Simulation summary

formula & symmetry & theory & result \\
\hline
tetragonal IrPd$_{2}$Zn$_{5}$ & I4/mmm, No. 139 & r2SCAN & interband ε2 (0.5 eV) 72; interband ε2 (0.75 eV) 60; interband ε2 (1 eV) 32; interband ε2 (1.25 eV) 25; interband ε2 (1.5 eV) 28; interband ε2 (2 eV) 14 \\
LaCoSn3 & I4mm & r2SCAN & interband ε2 (3 eV) 18; interband ε2 (5 eV) 9.4 \\
Ta2NbRh9 & P4/mmm & r2SCAN & interband ε2 (0.5 eV) 11; interband ε2 (0.75 eV) 25; interband ε2 (1 eV) 46; interband ε2 (1.25 eV) 33; interband ε2 (1.5 eV) 31; interband ε2 (2 eV) 48 \\
Ti3Rh & Pm-3n & r2SCAN & interband ε2 (3 eV) 12; interband ε2 (5 eV) 9.4 \\